Calculated properties

At the DFT (PBEsol) level, tetragonal Y$_4$Sb$_2$PBi (space group P4/mmm, no. 123) shows an E$_{mix}$ (ref. Y$_4$Sb$_3$Bi and Y$_4$P$_3$Bi, both Pm$\bar{3}$m) of 45.35 meV per atom.